1. Ga₆SnTe₁₀ (space group C2): r²SCAN+rVV10 E_f -0.38 eV per atom
2. LaMn2Sb2 (space group P-3m1): vdW-DF2 E_f -0.32 eV per atom
3. HgIn2Se4 (space group I-4): r²SCAN+rVV10 E_f -0.58 eV per atom
4. ordered Mg₀.₂₅Cd₀.₇₅Te₀.₂₅Se₀.₇₅ (space group R3m): LDA E_f -0.64 eV per atom
5. HfRuGe2 (space group Pbam): r²SCAN E_f -0.58 eV per atom
6. magnesium orthosilicate (space group Fd-3m): r²SCAN E_f -3.04 eV per atom; vs lab value: formation enthalpy = -2133 kJ/mol (γ, 298 K)
7. Ti₁₀Sn₃Bi₃ (space group P-62m): r²SCAN E_f -0.28 eV per atom
8. CrFe₂Rh₉ (space group P4/mmm): r²SCAN E_f -0.12 eV per atom
9. rhombohedral antimony telluride (space group R-3m): r²SCAN E_f -0.13 eV per atom; vs lab value: formation enthalpy = -56.5 kJ/mol (rhombohedral, 298 K)
10. LaPd₆Al₄ (space group P-6m2): r²SCAN E_f -0.89 eV per atom
11. Ni₅Cu₃Zn₃ (space group P1): r²SCAN E_f -0.08 eV per atom
12. TbYCu₂O₄ (space group P-3m1): r²SCAN E_f -2.59 eV per atom
13. Zr₅CuBi₃ (space group P6₃/mcm): r²SCAN E_f -0.48 eV per atom
14. C₁₅H₁₉NO₃S (space group P-1): r²SCAN+rVV10 E_f -0.20 eV per atom
15. Ba₅P₂O (space group Pnma): r²SCAN+rVV10 E_f -1.45 eV per atom
16. Cr₈Ir (space group I4/mmm): r²SCAN E_f 0.01 eV per atom
17. Cs₃TlCd₂Br₈ (space group P-3m1): r²SCAN+rVV10 E_f -1.43 eV per atom
18. Nb₂VAu₂ (space group I4/mmm): r²SCAN E_f -0.14 eV per atom
19. ordered Mg₀.₂₅Zn₀.₇₅S₀.₂₅Te₀.₇₅ (space group Pmm2): PBEsol E_f -0.55 eV per atom
20. SrHCl3 (space group P21/c): r²SCAN E_f -1.92 eV per atom
21. Mn₃Fe₄ (space group I4/mmm): r²SCAN E_f 0.06 eV per atom
22. GdScS3 (space group Pnma): r²SCAN+D3 E_f -2.33 eV per atom
23. lithium hafnate (space group Cmmm): r²SCAN E_f -3.00 eV per atom; vs lab value: Li2HfO3 (monoclinic, C2/c): formation enthalpy = -1774 kJ/mol (298 K)
24. Sr₂Au₆Ga₃ (space group R-3c): r²SCAN E_f -0.60 eV per atom